Simulation summary

Crystal	Symmetry	System	Functional	Remark	Result
Sb2S3	C2/m	P_S center, 4i site at (0.15, 0, 0.17), under the growth conditions most favorable for the defect	r2SCAN+rVV10 with HSE06 band edges	-	formation energy in the +1 charge state with the Fermi level at the valence band maximum 0.79 eV; formation energy in the 0 charge state with the Fermi level at the valence band maximum 1.51 eV; formation energy in the -1 charge state with the Fermi level at the valence band maximum 1.61 eV
Ba2ZnSi2O7	C2/c	Va_O center, 8f site at (0.2, 0.16, 0.76), most favorable growth conditions for the defect	r2SCAN with HSE06 band edges	further charges may be stable	formation energy in the 0 charge state with the Fermi level at the valence band maximum 1.83 eV
GaAlN2	P3m1	Al on Ga's site, in the growth that favours it most	r2SCAN with HSE06 band edges	-	formation energy in the 0 charge state with the Fermi level at the valence band maximum -0.10 eV
Ba3Zr2O7	I4/mmm	O_i center, growth conditions giving the lowest defect formation energy	r2SCAN with HSE06 band edges	further charges may be stable	formation energy in the +2 charge state with the Fermi level at the valence band maximum 1.21 eV; formation energy in the +1 charge state with the Fermi level at the valence band maximum 1.38 eV; formation energy in the 0 charge state with the Fermi level at the valence band maximum 1.38 eV; formation energy in the -1 charge state with the Fermi level at the valence band maximum 4.26 eV; formation energy in the -2 charge state with the Fermi level at the valence band maximum 6.34 eV
Li5ReO6	C2/m	H_i center, growth conditions giving the lowest defect formation energy	r2SCAN with HSE06 band edges	further charges may be stable	formation energy in the +1 charge state with the Fermi level at the valence band maximum -2.31 eV; formation energy in the 0 charge state with the Fermi level at the valence band maximum 0.27 eV
AgCuInGaTe4	I-4	In vacancy, in the growth that favours it most	r2SCAN+rVV10 with HSE06 band edges	-	formation energy in the 0 charge state with the Fermi level at the valence band maximum 2.17 eV; formation energy in the -1 charge state with the Fermi level at the valence band maximum 2.19 eV; formation energy in the -2 charge state with the Fermi level at the valence band maximum 2.45 eV; formation energy in the -3 charge state with the Fermi level at the valence band maximum 2.99 eV
Al3O3N	R-3m	H_i center, growth conditions giving the lowest defect formation energy	r2SCAN with HSE06 band edges	-	formation energy in the +1 charge state with the Fermi level at the valence band maximum -1.09 eV; formation energy in the -1 charge state with the Fermi level at the valence band maximum 5.99 eV
4H-ZnS	-	Li_Zn center, 2b site (1/3, 2/3, 0.25), under the growth conditions most favorable for the defect	r2SCAN with HSE06 band edges	further charges may be stable	formation energy in the +1 charge state with the Fermi level at the valence band maximum 1.45 eV; formation energy in the -1 charge state with the Fermi level at the valence band maximum 1.53 eV
ordered W0.5Mo0.5S2	Amm2	Va_S center, defect at 4d (0, 0.12, 0.33), synthesis conditions under which it forms most readily	r2SCAN+rVV10 with HSE06 band edges	-	formation energy in the 0 charge state with the Fermi level at the valence band maximum 1.76 eV; formation energy in the -1 charge state with the Fermi level at the valence band maximum 2.68 eV; formation energy in the -2 charge state with the Fermi level at the valence band maximum 4.38 eV; formation energy in the -3 charge state with the Fermi level at the valence band maximum 6.67 eV
Y2(CO3)3	I213	F_O center, 12b site (0.48, 0, 0.25), under growth conditions most favorable to the defect	r2SCAN with HSE06 band edges	further charges may be stable	formation energy in the +1 charge state with the Fermi level at the valence band maximum -1.48 eV; formation energy in the 0 charge state with the Fermi level at the valence band maximum 3.06 eV; formation energy in the -1 charge state with the Fermi level at the valence band maximum 7.04 eV
SrAl2GeO6	C2/c	La_Sr center, growth conditions giving the lowest defect formation energy	r2SCAN with HSE06 band edges	further charges may be stable	formation energy in the +1 charge state with the Fermi level at the valence band maximum -2.98 eV
CuAlSnSe4	I-4	Mg_Al center, growth conditions giving the lowest defect formation energy	r2SCAN+rVV10 with HSE06 band edges	-	formation energy in the 0 charge state with the Fermi level at the valence band maximum 1.38 eV; formation energy in the -1 charge state with the Fermi level at the valence band maximum 1.45 eV
GaAl2N3	Cc	Va_N center, 4a site (0.37, 0.41, 0.12), most favorable growth conditions for the defect	r2SCAN with HSE06 band edges	-	formation energy in the +3 charge state with the Fermi level at the valence band maximum -1.17 eV; formation energy in the +2 charge state with the Fermi level at the valence band maximum -0.63 eV; formation energy in the +1 charge state with the Fermi level at the valence band maximum 0.15 eV; formation energy in the 0 charge state with the Fermi level at the valence band maximum 3.74 eV; formation energy in the -1 charge state with the Fermi level at the valence band maximum 7.82 eV; formation energy in the -2 charge state with the Fermi level at the valence band maximum 12.76 eV
Na2MgSi5O12	P2/c	F on O's site, site 4g at 0.19 0.49 0.9, in the growth that favours it most	r2SCAN with HSE06 band edges	-	formation energy in the +1 charge state with the Fermi level at the valence band maximum -2.94 eV; formation energy in the -1 charge state with the Fermi level at the valence band maximum 8.59 eV
zincblende BeS	F-43m	S_i center, growth conditions giving the lowest defect formation energy	r2SCAN with HSE06 band edges	-	formation energy in the +2 charge state with the Fermi level at the valence band maximum 2.82 eV; formation energy in the +1 charge state with the Fermi level at the valence band maximum 3.20 eV; formation energy in the 0 charge state with the Fermi level at the valence band maximum 4.07 eV; formation energy in the -2 charge state with the Fermi level at the valence band maximum 12.83 eV
Ga3O3(PO4)	R3m	O_i center, growth conditions giving the lowest defect formation energy	r2SCAN with HSE06 band edges	-	formation energy in the +2 charge state with the Fermi level at the valence band maximum 1.72 eV; formation energy in the +1 charge state with the Fermi level at the valence band maximum 2.23 eV; formation energy in the 0 charge state with the Fermi level at the valence band maximum 4.05 eV; formation energy in the -1 charge state with the Fermi level at the valence band maximum 6.98 eV; formation energy in the -2 charge state with the Fermi level at the valence band maximum 10.01 eV
BiSiSe3	R-3	Va_Bi center, growth conditions giving the lowest defect formation energy	r2SCAN+rVV10 with HSE06 band edges	further charges may be stable	formation energy in the -3 charge state with the Fermi level at the valence band maximum 2.68 eV
Ba2CaAl2P4	C2/m	La on Ca's site, in the growth that favours it most	r2SCAN+rVV10 with HSE06 band edges	-	formation energy in the +1 charge state with the Fermi level at the valence band maximum -0.71 eV; formation energy in the 0 charge state with the Fermi level at the valence band maximum 0.28 eV
ZrS2	R-3m	O_S center, growth environment most conducive to this defect, lattice site 6c (0, 0, 0.21)	r2SCAN+rVV10 with HSE06 band edges	-	formation energy in the 0 charge state with the Fermi level at the valence band maximum 0.69 eV
Ca3(PO4)2	R-3m	O vacancy, site 18h at 0.16 0.84 0.57, in the growth that favours it most	r2SCAN with HSE06 band edges	further charges may be stable	formation energy in the +2 charge state with the Fermi level at the valence band maximum -5.55 eV; formation energy in the +1 charge state with the Fermi level at the valence band maximum -1.64 eV; formation energy in the 0 charge state with the Fermi level at the valence band maximum 1.26 eV
4H-SiC	-	Sn_C center, 2b site (1/3, 2/3, 0.44), under the growth conditions most favorable for the defect	r2SCAN with HSE06 band edges	-	formation energy in the +4 charge state with the Fermi level at the valence band maximum 6.16 eV; formation energy in the +3 charge state with the Fermi level at the valence band maximum 5.93 eV; formation energy in the +2 charge state with the Fermi level at the valence band maximum 6.21 eV; formation energy in the +1 charge state with the Fermi level at the valence band maximum 6.79 eV; formation energy in the 0 charge state with the Fermi level at the valence band maximum 7.91 eV; formation energy in the -1 charge state with the Fermi level at the valence band maximum 11.43 eV
BaMgO2	Cmcm	Va_Ba center, growth conditions giving the lowest defect formation energy	r2SCAN with HSE06 band edges	further charges may be stable	formation energy in the +2 charge state with the Fermi level at the valence band maximum 4.62 eV; formation energy in the 0 charge state with the Fermi level at the valence band maximum 4.20 eV; formation energy in the -1 charge state with the Fermi level at the valence band maximum 4.27 eV; formation energy in the -2 charge state with the Fermi level at the valence band maximum 5.48 eV
Mg2CdSe3	Cc	Al_Mg center, 4a site (0, 0.08, 0), most favorable growth conditions for the defect	r2SCAN+rVV10 with HSE06 band edges	-	formation energy in the +1 charge state with the Fermi level at the valence band maximum -1.87 eV; formation energy in the 0 charge state with the Fermi level at the valence band maximum 0.97 eV
KZn2(BO3)Cl2	R32	Va_Cl center, growth conditions giving the lowest defect formation energy	r2SCAN with HSE06 band edges	-	formation energy in the +1 charge state with the Fermi level at the valence band maximum -2.19 eV; formation energy in the 0 charge state with the Fermi level at the valence band maximum 1.76 eV; formation energy in the -1 charge state with the Fermi level at the valence band maximum 6.36 eV
SmOF	R-3m	Va_Sm center, growth conditions giving the lowest defect formation energy	r2SCAN with HSE06 band edges	-	formation energy in the +2 charge state with the Fermi level at the valence band maximum 3.21 eV; formation energy in the +1 charge state with the Fermi level at the valence band maximum 4.23 eV; formation energy in the 0 charge state with the Fermi level at the valence band maximum 5.88 eV; formation energy in the -2 charge state with the Fermi level at the valence band maximum 9.39 eV; formation energy in the -3 charge state with the Fermi level at the valence band maximum 11.34 eV
orthorhombic Sr2ScGaO5	-	Sc_Ga center, growth conditions giving the lowest defect formation energy	r2SCAN with HSE06 band edges	-	formation energy in the 0 charge state with the Fermi level at the valence band maximum 0.43 eV
Ge3Si13	P1	Ge vacancy, site 1a at 0.5 0.82 0.06, in the growth that favours it most	r2SCAN with HSE06 band edges	further charges may be stable	formation energy in the 0 charge state with the Fermi level at the valence band maximum 3.68 eV; formation energy in the -1 charge state with the Fermi level at the valence band maximum 4.41 eV; formation energy in the -2 charge state with the Fermi level at the valence band maximum 5.52 eV; formation energy in the -3 charge state with the Fermi level at the valence band maximum 7.09 eV
rutile SnO2	-	Na_Sn center, growth conditions giving the lowest defect formation energy	r2SCAN with HSE06 band edges	further charges may be stable	formation energy in the 0 charge state with the Fermi level at the valence band maximum 7.01 eV; formation energy in the -1 charge state with the Fermi level at the valence band maximum 8.00 eV; formation energy in the -2 charge state with the Fermi level at the valence band maximum 9.41 eV; formation energy in the -3 charge state with the Fermi level at the valence band maximum 11.51 eV
tetragonal LaOF	-	Sm_La center, growth conditions giving the lowest defect formation energy	r2SCAN with HSE06 band edges	-	formation energy in the 0 charge state with the Fermi level at the valence band maximum 0.21 eV; formation energy in the -1 charge state with the Fermi level at the valence band maximum 5.74 eV
ordered Zr0.5Ti0.5O2	P2/c	Fe_Zr center, growth conditions giving the lowest defect formation energy	r2SCAN with HSE06 band edges	further charges may be stable	formation energy in the 0 charge state with the Fermi level at the valence band maximum 2.26 eV; formation energy in the -1 charge state with the Fermi level at the valence band maximum 3.72 eV
ordered MgSn0.5Ge0.5P2	I-4	Al_Ge center, growth conditions giving the lowest defect formation energy	r2SCAN with HSE06 band edges	further charges may be stable	formation energy in the +1 charge state with the Fermi level at the valence band maximum 1.67 eV; formation energy in the 0 charge state with the Fermi level at the valence band maximum 1.31 eV; formation energy in the -1 charge state with the Fermi level at the valence band maximum 1.50 eV
α-NdB3O6	-	Va_B center, 4e site at (0, 0.78, 0.25), most favorable growth conditions for the defect	r2SCAN with HSE06 band edges	-	formation energy in the +3 charge state with the Fermi level at the valence band maximum 3.03 eV; formation energy in the +2 charge state with the Fermi level at the valence band maximum 3.09 eV; formation energy in the +1 charge state with the Fermi level at the valence band maximum 3.59 eV; formation energy in the 0 charge state with the Fermi level at the valence band maximum 5.44 eV; formation energy in the -1 charge state with the Fermi level at the valence band maximum 7.10 eV; formation energy in the -2 charge state with the Fermi level at the valence band maximum 8.64 eV